Computed values

We ran r2SCAN+U on monoclinic Li2CrCl4 in C2/c, No. 15 and found that its cell volume (Z = 4) is 574.6 Å³.

When hexagonal SrCu2Ga3 in P6/mmm, No. 191 is calculated with r2SCAN+rVV10, the conventional cell volume is 103.7 Å³ and the number of atoms in the cell is 6.

When trigonal ZrSn2O6 in P-31m, No. 162 is calculated with r2SCAN, the unit cell volume (Z = 1) is 110.0 Å³ and the volume per atom is 12.22 Å³.

When tetragonal MgMnFe2N in P4/mmm, No. 123 is calculated with LAK (remark: doubtful: it relaxed to a cell whose proportions differ from the given one's by over 8%), the cell volume (Z = 1) is 63.21 Å³.

We ran r2SCAN+U+rVV10 on monoclinic CuCoF6 in C2/m, No. 12 and found that its unit cell volume (16 atoms) is 180.3 Å³.

We ran r2SCAN+rVV10 on hexagonal NaNd3Te4 in P63/mmc, No. 194 and found that its volume of the unit cell is 521.6 Å³, its number of atoms in the cell is 16 and its volume per atom is 32.60 Å³.

We ran r2SCAN+U on orthorhombic Cs2Co2O5 in Cmc21, No. 36 and found that its volume of the unit cell is 750.6 Å³ and its number of atoms in the cell is 36.

When orthorhombic Mg2AsN3 in Cmc21, No. 36 is calculated with HSE06, the unit cell volume (24 atoms) is 286.3 Å³.

We ran LDA on cubic BTO and found that its volume of the conventional unit cell is 61.51 Å³, its number of atoms in the cell is 5 and its volume per atom is 12.30 Å³.

When rhombohedral Be2(BO3)F in R-3c, No. 167 is calculated with r2SCAN, the unit-cell volume (hexagonal axes) is 425.5 Å³ and the number of atoms in the cell is 42.

We ran PBEsol on hexagonal LuCoPb in P63/mmc, No. 194 and found that its cell volume is 114.5 Å³ and its number of formula units Z is 2.

We ran vdW-DF3-opt2 on Nb3N2 in R-3c and found that its cell volume (hexagonal axes, 30 atoms) is 370.8 Å³.

When Na3VCl6 in P21/c is calculated with r2SCAN+U, the unit cell volume is 451.0 Å³ and the number of formula units Z is 2.

We ran r2SCAN+rVV10 on orthorhombic C3H5N3O8 in Cmc21, No. 36 and found that its cell volume V is 739.0 Å³ and its number of atoms in the cell is 76.

When orthorhombic CuZnTlSb2 in Pmmm, No. 47 is calculated with PBE, the unit-cell volume is 129.4 Å³, the number of formula units Z is 1 and the volume per atom is 25.89 Å³.

When hexagonal SnGe2C in P-6m2, No. 187 is calculated with PW91, the unit cell volume is 164.7 Å³ and the number of atoms in the cell is 8.

When monoclinic Ga3AlN4 in Pm, No. 6 is calculated with HSE06+D3, the unit cell volume is 87.04 Å³ and the number of atoms in the cell is 8.

We ran r2SCAN+rVV10 on La2SnS4 in Cc and found that its conventional cell volume is 679.3 Å³ and its number of formula units Z is 4.

We ran r2SCAN on Cs2PtI6 in Fm-3m and found that its unit cell volume (36 atoms) is 1547 Å³ and its volume per atom is 42.98 Å³.

When Ta3WSeTe7 in Cm is calculated with rev-vdW-DF2, the unit cell volume is 623.2 Å³ and the number of atoms in the cell is 24.

We ran r2SCAN+rVV10 on rock-salt magnesium sulfide and found that its cell volume is 139.8 Å³, its number of atoms in the cell is 8 and its volume per atom is 17.48 Å³.

When tetragonal Hf4CuP in P4/mcc, No. 124 is calculated with PBEsol, the cell volume (12 atoms) is 211.5 Å³ and the volume per atom is 17.63 Å³.

When tetragonal CsPbBrF2 in P4mm, No. 99 is calculated with r2SCAN, the volume of the conventional unit cell (Z = 1) is 148.8 Å³.

When hexagonal TaHf5 in P-62m, No. 189 is calculated with r2SCAN, the unit cell volume (6 atoms) is 129.2 Å³.